Simulation summary

Task: estimate the WC result for CaAg2S2 (I4/mmm).
Answer: unit-cell volume 196.0 Å³, number of formula units Z 2 and volume per atom 19.60 Å³

Task: estimate the SevenNet-l3i5 (machine-learned potential) result for NbO8V3 (C222, no. 21).
Answer: conventional cell volume (24 atoms) 292.8 Å³

Q: What does PET-OMat-S (machine-learned potential) give for Ag2YZn2 (I4/mmm, no. 139)?
A: The unit cell volume (Z = 2) is 197.2 Å³.

Q: What does r2SCAN+rVV10 give for C9H11Br2NO2 (P-1, no. 2)?
A: The volume of the conventional unit cell (Z = 2) is 477.5 Å³.

Task: estimate the DFT-PBEsol result for Ga2N3Y (Cm, no. 8).
Answer: unit cell volume (24 atoms) 320.8 Å³

Task: estimate the DFT (r2SCAN) result for Ag3AsS4 (I-42m, no. 121).
Answer: volume of the unit cell 363.9 Å³, number of formula units Z 2 and volume per atom 22.74 Å³

Q: What does r2SCAN+rVV10 give for GeK2Se3 (P-1, no. 2)?
A: The unit cell volume (Z = 2) is 368.8 Å³.

Q: What does DFT-PBEsol give for CaMnC2O6 (R-3)?
A: The volume of the conventional unit cell (hexagonal axes) is 331.3 Å³ and the number of atoms in the cell is 30.

Task: estimate the DFT-PBEsol result for TiWRuAl (F-43m).
Answer: unit cell volume 231.8 Å³, number of atoms in the cell 16 and volume per atom 14.49 Å³

Task: estimate the DFT (r2SCAN) result for BiOS2Y (P4/nmm, no. 129).
Answer: volume of the unit cell (10 atoms) 215.7 Å³ and volume per atom 21.57 Å³

Task: estimate the Stillinger-Weber (force field) result for Cd3SSe4Zn2 (Imm2, no. 44).
Answer: volume of the conventional unit cell 501.2 Å³ and number of formula units Z 2

Task: estimate the DFT-PBEsol result for AuCa2Zn3 (R-3m, no. 166).
Answer: unit cell volume (hexagonal axes, 18 atoms) 346.7 Å³

Task: estimate the r2SCAN+rVV10 result for Cl6Cs2EuK (Fm-3m, no. 225).
Answer: cell volume (40 atoms) 1392 Å³ and volume per atom 34.81 Å³

Q: What does MACE-MPA-0 (machine-learned potential) give for Ca2Cl2CuO2 (I4/mmm, no. 139)?
A: The conventional cell volume is 237.1 Å³ and the number of atoms in the cell is 14.

Q: What does DFT-PBEsol give for Mo4RhRuW2 (Pmmm, no. 47)?
A: The unit cell volume is 120.5 Å³ and the number of formula units Z is 1.

Q: What does MACE-MPA-0 (machine-learned potential) give for BaGe3Rh (I4mm, no. 107)?
A: The unit cell volume (10 atoms) is 219.1 Å³.

Q: What does DFT-PBE give for Cd5SeTe4 (I4/mmm, no. 139)?
A: The cell volume V is 564.4 Å³ and the number of formula units Z is 2.

Task: estimate the PET-OMAD-S (machine-learned potential) result for CdMg3Te4 (P-4m2, no. 115).
Answer: cell volume 268.4 Å³, number of formula units Z 1 and volume per atom 33.55 Å³

Task: estimate the DFT-PBEsol result for TiVO4 (P-421m).
Answer: volume of the unit cell (12 atoms) 119.8 Å³

Q: What does DFT-PBEsol give for A15 Mo?
A: The volume of the conventional unit cell is 124.6 Å³ and the number of atoms in the cell is 8.

Q: What does DFT-PBEsol give for N2TaW (Pc, no. 7)?
A: The cell volume V (8 atoms) is 82.66 Å³.

Q: What does DFT (LDA) give for AlBa2O6Ta (Fm-3m, no. 225)?
A: The unit-cell volume (Z = 4) is 486.0 Å³.

Task: estimate the rev-vdW-DF2 result for Ga2SSe (P-3m1, no. 164).
Answer: volume of the unit cell 186.9 Å³ and number of atoms in the cell 8

Q: What does DFT (LDA) give for Al2As2Ga3N3 (R3m, no. 160)?
A: The unit-cell volume (hexagonal axes) is 446.6 Å³ and the number of formula units Z is 3.

Task: estimate the DFT-PBEsol result for Ge2MoNb2Si4 (Cm, no. 8).
Answer: unit cell volume 267.2 Å³ and number of formula units Z 2

Q: What does DFT (LDA) give for Ru2SiTa (P4/mmm, no. 123)?
A: The cell volume is 54.50 Å³ and the number of atoms in the cell is 4.

Q: What does DFT-PBE give for trirutile CoO6Ta2?
A: The volume of the unit cell is 210.4 Å³ and the number of formula units Z is 2.

Q: What does DFT (r2SCAN) give for BiLa4Sb3Y4 (I4mm, no. 107)?
A: The unit cell volume is 762.4 Å³ and the number of atoms in the cell is 24.

Task: estimate the r2SCAN-L result for AuInMg2 (Fm-3m, no. 225).
Answer: unit cell volume 316.4 Å³ and number of atoms in the cell 16

Q: What does r2SCAN+U give for rutile-type O2Zr (P42/mnm, no. 136)?
A: The cell volume V is 77.16 Å³ and the number of atoms in the cell is 6.

Task: estimate the r2SCAN+rVV10 result for AlGaO3 (Pna21, no. 33).
Answer: volume of the unit cell (Z = 8) 382.0 Å³

Task: estimate the SevenNet-l3i5 (machine-learned potential) result for Y6ScGaN8 (P2/m).
Answer: unit cell volume (16 atoms) 220.9 Å³